Simulation summary

Within PBEsol+DMFT, WIrCo<sub>2</sub> (space group Cmcm, orthorhombic) (-1.6% biaxial strain in the (010) plane) is found to have an electronic heat capacity coefficient γ of 12.648 mJ/(mol K²).